{"formula": "LiBa3N", "sg": "P63/mmc", "xc": "DFT (PBEsol)", "cell volume V [Å³]": 383.3, "number of formula units Z": 2}
{"formula": "Y2FeAl4Ga2", "sg": "I4/mmm", "xc": "MACE-MPA-0 (machine-learned potential)", "unit cell volume [Å³]": 327.1, "number of atoms in the cell": 18}
{"formula": "Na3Se4", "sg": "C2", "xc": "r²SCAN+rVV10", "volume of the unit cell [Å³]": 681.0, "number of atoms in the cell": 28}
{"formula": "spinel iron(II) orthogermanate", "xc": "optB86b-vdW", "volume of the unit cell [Å³]": 590.8, "number of atoms in the cell": 56, "volume per atom [Å³]": 10.55}
{"formula": "Mn5Al2B2", "sg": "Cmce", "xc": "r2SCAN meta-GGA", "conventional cell volume [Å³]": 410.8, "number of atoms in the cell": 36}
{"formula": "TiS2", "sg": "P-3m1", "xc": "r2SCAN meta-GGA", "unit-cell volume [Å³]": 60.60, "number of formula units Z": 1, "volume per atom [Å³]": 20.20}
{"formula": "TaNbSb2O10", "sg": "P1", "xc": "DFT (PBE)", "cell volume [Å³]": 171.4, "number of formula units Z": 1}
{"formula": "anatase-type stannic oxide", "xc": "optB88-vdW", "cell volume V (Z = 4) [Å³]": 173.6, "volume per atom [Å³]": 14.47}
{"formula": "Pt3Cd2Cu", "sg": "P-3m1", "xc": "HSE06 hybrid DFT", "conventional cell volume [Å³]": 95.98, "number of formula units Z": 1, "volume per atom [Å³]": 16.00}
{"formula": "cesium scandium double molybdate (CsScMo2O8)", "sg": "P-3m1", "xc": "r2SCAN meta-GGA", "volume of the unit cell (Z = 1) [Å³]": 238.4}
{"formula": "Re4FeSi3", "sg": "I4/mcm", "xc": "DFT (PBEsol)", "volume of the unit cell (32 atoms) [Å³]": 413.9}
{"formula": "C15 SrRh2", "xc": "DFT (PBE)", "cell volume (24 atoms) [Å³]": 466.1}
{"formula": "ordered GeS1.5Te0.5", "sg": "P3m1", "xc": "vdW-DF-C09", "conventional cell volume [Å³]": 129.1, "number of atoms in the cell": 6, "volume per atom [Å³]": 21.52}
{"formula": "CdHgZn6Te8", "sg": "P3m1", "xc": "PET-MAD-S 1.6 (machine-learned potential)", "volume of the conventional unit cell (16 atoms) [Å³]": 482.4, "volume per atom [Å³]": 30.15}
{"formula": "Sn3SF4", "sg": "R3", "xc": "r2SCAN meta-GGA", "unit cell volume (hexagonal axes, 24 atoms) [Å³]": 479.3}
{"formula": "SrCaAg2Au2Si4", "sg": "C222", "xc": "DFT (PBEsol)", "unit cell volume [Å³]": 378.8, "number of atoms in the cell": 20}
{"formula": "La2SbTe", "sg": "P4/mmm", "xc": "DFT-LDA", "volume of the unit cell (4 atoms) [Å³]": 130.4, "volume per atom [Å³]": 32.60}
{"formula": "BaMgHF3", "sg": "Cmc21", "xc": "r²SCAN+rVV10", "volume of the unit cell (24 atoms) [Å³]": 332.6, "volume per atom [Å³]": 13.86}
{"formula": "YbGa2", "sg": "P6_3/mmc", "xc": "r2SCAN meta-GGA", "unit cell volume (6 atoms) [Å³]": 120.5, "volume per atom [Å³]": 20.09}
{"formula": "Ti2InO", "sg": "P63/mmc", "xc": "r²SCAN+rVV10", "cell volume [Å³]": 112.8, "number of formula units Z": 2}
{"formula": "Hf5Sn3", "sg": "P6_3/mcm", "xc": "LAK", "unit cell volume (16 atoms) [Å³]": 362.2, "volume per atom [Å³]": 22.64}
{"formula": "scandium sesquiselenide (Sc2Se3)", "sg": "Pnma", "xc": "PBE0+SOC", "cell volume [Å³]": 421.6, "number of formula units Z": 4}
{"formula": "Sc3Rh2In3", "sg": "P-62m", "xc": "DFT (PBEsol)", "cell volume V (Z = 1) [Å³]": 153.6, "volume per atom [Å³]": 19.20}
{"formula": "Mg2InO4", "sg": "I4/mmm", "xc": "r2SCAN meta-GGA", "volume of the unit cell [Å³]": 181.7, "number of formula units Z": 2}